DFT results

Q: What does PBEsol give for IrRh6Cd (space group P4/mmm)?
A: The lowest zone-centre optic mode frequency (negative when imaginary) is 107.4 cm⁻¹.

Task: estimate the BEEF-vdW result for CaLiLuIn (space group F-43m).
Answer: lowest zone-centre optic mode frequency (negative when imaginary) 97.24 cm⁻¹

Q: What does PET-MAD-S 1.6 (machine-learned potential) give for In3P2As (space group Imm2)?
A: The lowest zone-centre optic mode frequency (negative when imaginary) is 60.38 cm⁻¹.

Q: What does PBEsol give for AgMn2GaTe4 (space group I-42m)?
A: The lowest zone-centre optic mode frequency (negative when imaginary) is 34.56 cm⁻¹.